{"compound": "ScMnPdPt", "space_group": "Pmmm", "method": "DFT (r2SCAN)", "hull distance [meV/atom]": 37, "cohesive energy of the solid [eV atom⁻¹]": 5.15, "density of states at the Fermi level [per eV per atom]": 0.47, "γ_band [mJ/(mol K²)]": 4.40, "density ρ [g cm⁻³]": 10.36, "energy of formation including the spin-orbit interaction [eV atom⁻¹]": -0.881}
{"compound": "In8Cu", "space_group": "I4/mmm", "method": "DFT (r2SCAN)", "cohesive energy of the solid [eV atom⁻¹]": 2.48, "density of states at the Fermi level [per eV per atom]": 0.40, "γ_band [mJ/(mol K²)]": 8.46, "density ρ [g cm⁻³]": 7.51}
{"compound": "Be3CoMo2", "space_group": "P6_3/mmc", "method": "r2SCAN, harmonic, at constant volume", "r2SCAN harmonic phonon heat capacity at 298 K [J/(mol K)]": 115.2}
{"compound": "NbO", "space_group": "R-3m", "method": "PBEsol+DMFT", "electronic heat capacity coefficient [mJ/(mol K²)]": 2.518, "lab value": "NbO (ordered defect NaCl, Pm-3m): Sommerfeld coefficient 2.48 mJ/(mol K²)"}